compound, space group, theory, cell volume V [Å³], number of formula units Z, volume per atom [Å³]
copper(II) aluminate, No. 82, r2SCAN+U, 166.9, 2, 11.92